Simulation summary

Formula	Space group	Case	Method	Remark	Result	experimental value
rhombohedral RbHg$_4$P$_2$Bi	R$\bar{3}$m, rhombohedral	-	PBEsol	-	formation energy -0.04 eV per atom	-
tetragonal Mg$_2$SiO$_4$	I$\bar{4}$2d, tetragonal	-	r2SCAN	-	bulk modulus 60 GPa	Mg2SiO4 (forsterite, Pnma): bulk modulus 127.5 GPa (ultrasonic)
orthorhombic magnesium zinc selenide MgZnSe$_2$	Pna2$_1$, orthorhombic	Mg vacancy (V$_\text{Mg}$), growth conditions most conducive to defect formation	r²SCAN+rVV10 with HSE06 band edges	-	formation energy with Fermi level at valence band top (charge +2) 1.03 eV; formation energy with Fermi level at valence band top (charge -1) 2.92 eV; formation energy with Fermi level at valence band top (charge -2) 4.49 eV	-
Ag2CuSbS4	I-4	-	r²SCAN+rVV10	-	net magnetic moment 0.00 μB per atom	-
tetragonal yttrium cobalt copper carbide Y$_2$CoCuC	P4/mmm, tetragonal	-	PET-OMat-S (machine-learned potential)	-	volume 17.5 Å³ per atom	-
tetragonal gallium arsenide GaAs	P4$_2$/mnm, tetragonal	-	r²SCAN + spin-orbit coupling	The undoped crystal's own electrons and holes change the coefficient by 10 μV/K or more up to 10¹⁸ per cm³ at 900 K, and the second set's often at heavier doping and lower temperature too. Those values hang on the gap, and on giving electrons and holes the same relaxation time. r2SCAN usually makes a gap too narrow. HSE06 gives these bands a gap of 1.24 eV	undoped conductivity over relaxation time (600 K) 0.00057 ×10¹⁸ per Ω m s; undoped conductivity over relaxation time (900 K) 0.022 ×10¹⁸ per Ω m s	-
MgFe3Rh4	Pmmm	-	r2SCAN	-	site moments (Mg) -0.05 μB	-
spinel MgSc$_2$Se$_4$	Fd$\bar{3}$m, cubic	-	r2SCAN	-	electron Frohlich coupling 1.16; electron polaron binding 43 meV; electron polaron mass 0.64 m_e; hole Frohlich coupling 1.40; hole polaron binding 52 meV; hole polaron mass 1.1 m_e	-
CsCdTlF4	I4mm	-	PBEsol	-	hole mass (harmonic mean over directions) 2.021 m_e	-
trigonal BaSrAu intermetallic	P3m1, trigonal	-	r²SCAN+rVV10	-	reflectance (450 nm) 63 %; reflectance (550 nm) 66 %; reflectance (633 nm) 68 %; reflectance (650 nm) 69 %	-
orthorhombic CaB$_2$S$_4$	Pbcn, orthorhombic	-	r2SCAN	-	vibrational free energy (50 K) 65 meV/atom; vibrational free energy (100 K) 62 meV/atom; vibrational free energy (200 K) 48 meV/atom; vibrational free energy (298 K) 27 meV/atom; vibrational free energy (600 K) -75 meV/atom; vibrational free energy (1000 K) -266 meV/atom	-
tetragonal barium chromium nickel arsenide BaCrNiAs$_2$	I$\bar{4}$m2, tetragonal	(100) biaxial strain, ε = +1.2%	PBEsol	-	density of states within about 0.2 eV of the Fermi level 0.521 states/eV per atom; spin polarisation near the Fermi level 55.42 %; largest spin moment on one atom 2.091 μB; energy relative to the unstrained cell 2.418 meV/atom; mean in-plane stress, positive in tension 1.608 GPa	-
tetragonal yttrium palladium silicide YPd$_2$Si$_2$	I4/mmm, tetragonal	-	r2SCAN	-	thermal pressure at 300 K (a) 4.4 MPa/K; thermal pressure at 300 K (b) 4.4 MPa/K; thermal pressure at 300 K (c) 4.0 MPa/K	-
cavoite (CaV$_3$O$_7$)	-	neutral O vacancy (Vac$_\text{O}$), Wyckoff position 4c at (0.44, 0.25, 0.69), O-rich limit	r²SCAN+U	-	change of net moment 0.0 μB	-
AsFCl2	Cm	-	HSE06+BSE	-	binding energy of the lowest direct exciton 1.018 eV; energy of the lowest bright exciton 3.753 eV; refractive index at 589 nm with excitons 1.994	-
orthorhombic barium strontium gold germanide BaSrAuGe$_3$	Fmmm, orthorhombic	-	r2SCAN	-	elastic constant (C44) 24.7 GPa; elastic constant (C55) 47.4 GPa; elastic constant (C66) 32.9 GPa	-
rhombohedral lithium chromium selenide LiCrSe$_2$	R3m, rhombohedral	-	PBEsol	-	formation energy -0.76 eV per atom	-
monoclinic K$_2$LaAg(BO$_3$)$_2$	P2$_1$/c, monoclinic	-	r2SCAN	-	formation energy -2.41 eV per atom	-
orthorhombic Al$_2$PAs	Pmn2$_1$, orthorhombic	-	HSE06	-	mean electron effective mass 0.31 electron masses	-
hexagonal GaN	-	O-on-N substitution (O$_\text{N}$)	HSE06	further charges may be stable	transition level below conduction band (+1/0) 0.03 eV	GaN (wurtzite, P63mc): defect level below the conduction band 33 meV (for O, donor)
monoclinic lithium samarium oxide LiSmO$_2$	P2$_1$/c, monoclinic	-	r2SCAN	-	hole mass (at 39° from the normal to the bc plane) 0.76 m_e; hole mass (at 39° from c) 2.4 m_e; hole mass (along b) 7.1 m_e	-
La$_5$Si$_3$/Si(111), with Al segregated at the interface	-	-	r²SCAN with HSE06 band edges	this method failed its lab check	electron barrier 0.41 eV; hole barrier 0.71 eV	-
orthorhombic Li$_3$GaSiO$_5$	Pna2$_1$, orthorhombic	at a temperature of 300 K	r2SCAN	-	frequency below which heat is carried (50%) 74 cm-1; frequency below which heat is carried (90%) 158 cm-1	-
Sc2NiCu	Fm-3m	-	r2SCAN	-	reflectance (450 nm) 35 %; reflectance (550 nm) 38 %; reflectance (633 nm) 38 %; reflectance (650 nm) 40 %	-